Simulation summary

Within DFT-r2SCAN, Y₃RhAu (P1̄) is found to have an average volume per atom of 25.2 Å³/atom.

Tl₄BiCl₇ (C2/m) was studied in r2SCAN+rVV10, where its Bi-site Vzz equals 24.4 ×10²¹ V/m², its η of the EFG at Bi equals 0.56, its Bi quadrupolar coupling magnitude equals 249 MHz and its highest-frequency Bi NQR line equals 40.4 MHz.

Within PBEsol+SOC, MnNiGe (P63/mmc) is found to have a magnetization M of 0.87 Bohr magnetons per atom.

Within DFT-r2SCAN, Sr₃Sn₂O₇ (Cmc2₁) is found to have a lattice thermal conductivity along the most conductive direction at 300 K (BTE, r2SCAN) of 2.79 W/m·K.

CuZn₂Sb₂O₈ (C2/m) was studied in DFT-r2SCAN, where its mass density equals 6.06 g/cm3, its energy above the convex hull of competing phases equals 94 meV per atom and its atomization energy per atom equals 4.06 eV per atom.

15R-zinc monosulfide was studied in DFT-r2SCAN, where its mean coefficient of linear thermal expansion at 1000 K equals 8.3 10⁻⁶/K and its mean coefficient of linear thermal expansion at 1300 K equals 8.4 10⁻⁶/K.

Interstitial cadmium (Cdᵢ) in wurtzite cadmium(II) telluride (P6₃mc) (under the most favorable growth conditions for the defect) was studied in r2SCAN+rVV10 with HSE06 band edges (remark: further charges may be stable), where its formation energy E_f of the defect with charge +2 for a Fermi level at the top of the valence band equals -0.31 eV, its formation energy E_f of the defect with charge +1 for a Fermi level at the top of the valence band equals 0.46 eV and its formation energy E_f of the defect with charge 0 for a Fermi level at the top of the valence band equals 1.62 eV.

Within DFT-r2SCAN, LaRh₂Sn (R3̄m) is found to have a NN Rh–Sn separation of 2.69 angstrom and a NN La–Rh separation of 2.96 angstrom.

Within PET-MAD-S 1.6 (machine-learned potential), AlBP₂ (P4̄m2) (at 8 GPa) is found to have a frequency of the lowest Γ-point optical mode (negative values denote imaginary frequencies) of 193.2 1/cm.

monoclinic gallium sesquioxide was studied in DD-r2SCANH with spin-orbit coupling, where its DD-r²SCANH direct–fundamental gap difference Eg,dir − Eg equals 0.00 eV.

Rb₆HgSe₄ (P6₃mc) was studied in r2SCAN and r2SCAN+rVV10 (remark: signs depend on the cell's orientation), where its ionic contribution to the Pockels coefficient r33 equals -1.00 pm/V, its ionic contribution to the Pockels coefficient r13 equals -0.59 pm/V and its ionic contribution to the Pockels coefficient r51 equals -0.02 pm/V.

C₆H₁₀N₈O₈Zn₃ (P2₁/c) was studied in r2SCAN+rVV10, where its energy above the ground-state hull equals 172 meV per atom, its atomization energy per atom equals 4.50 eV per atom and its mass density equals 2.45 g/cm3.

Within r2SCAN with HSE06 band edges, praseodymium incorporated on the sodium sublattice (Pr_Na) in RbNa₂BO₃ (Pmmn) (under the most favorable growth conditions for the defect) (remark: further charges may be stable) is found to have a formation energy E_f of the defect with charge +2 for a Fermi level at the top of the valence band of -3.61 eV, a formation energy E_f of the defect with charge +1 for a Fermi level at the top of the valence band of -0.05 eV and a formation energy E_f of the defect with charge 0 for a Fermi level at the top of the valence band of 4.60 eV.

Within r2SCAN+U, Li3Ni5OF11 (P1) is found to have a maximum on-site magnetic moment of 1.74 Bohr magnetons, a saturation magnetization of 0.11 T and an energy change from FM to the most stable non-FM ordering of -13 meV per magnetic atom.

Within PBEsol+SOC, HfRuPtZn (F4̄3m) is found to have a Tc with μ* = 0.10 of 0.00 K and a Tc with μ* = 0.16 of 0.00 K.

Within DFT-r2SCAN, a vacancy–zirconium defect pair (V_In–Zr_In) in bixbyite diindium trioxide (Ia3̄) (remark: the host may rearrange around Zr_In–v_In(+1)) is found to have a metastable donor level (1+/0) above Ev of 1.06 eV.